Computed values

At the r2SCAN meta-GGA level, intermetallic CePt2Sn (space group No. 194) shows an electronic density of states at the Fermi level N(EF) of 1.08 per eV per atom.
According to r2SCAN meta-GGA, intermetallic Y2MgPt3Ga4 (space group No. 115) has an electronic density of states at the Fermi level N(EF) of 0.50 per eV per atom.